Calculated properties

compound; symmetry; method; result
C4H5BrN2S; Pca2_1; r2SCAN+rVV10; "hole mass parallel to the c-axis 3.2 mₑ; b-axis hole effective mass 8.9 mₑ; effective mass of holes in the a direction 10 mₑ"
C5H5Br5; P2_1/c; r2SCAN+rVV10; "mh at 4° to [100] 3.6 mₑ; b-axis hole effective mass 5.2 mₑ; valence-band hole effective mass at an angle of 4° to the reciprocal axis c* 12 mₑ"
C16H34N6O4S2; P-1; r2SCAN+rVV10; "effective mass of holes in the a direction 2.0 mₑ; mh* (10° from b) 11 mₑ"
Rb2ReBr5Cl; I4mm; r2SCAN+rVV10; "ab-plane hole mass 2.6 mₑ; hole mass parallel to the c-axis 1.3 mₑ"